Computed values

Q: What does DFT-r2SCAN give for KMo3Te3 in P63/m?
A: The conventional cell volume (14 atoms) is 383.3 Å³.

Q: What does DFT-PBEsol give for SrHfSe3 in P4mm?
A: The conventional cell volume (5 atoms) is 139.8 Å³ and the volume per atom is 27.96 Å³.

Q: What does DFT-PBE give for VSi in Amm2?
A: The conventional cell volume is 52.83 Å³, the number of atoms in the cell is 4 and the volume per atom is 13.21 Å³.

Task: estimate the DFT-PBEsol result for tetragonal Fe4Ni5PtCu2 in I4/mmm, No. 139.
Answer: conventional cell volume (24 atoms) 269.9 Å³ and volume per atom 11.24 Å³

Q: What does GFN1-xTB (tight binding) give for orthorhombic Bi2Te3 in Fdd2, No. 43 (remark: doubtful: it relaxed to a cell whose proportions differ from the given one's by over 8%)?
A: The conventional cell volume (Z = 8) is 1159 Å³ and the volume per atom is 28.97 Å³.

Q: What does r2SCAN+rVV10 give for cubic Na6SrBr8 in Fm-3m, No. 225?
A: The conventional cell volume is 1680 Å³ and the number of atoms in the cell is 60.

Task: estimate the DFT-PBE result for HfOS in P213.
Answer: conventional cell volume (12 atoms) 186.6 Å³

Q: What does PET-OMat-S (machine-learned potential) give for tetragonal IrPt in P4/mmm, No. 123?
A: The conventional cell volume is 30.06 Å³ and the number of atoms in the cell is 2.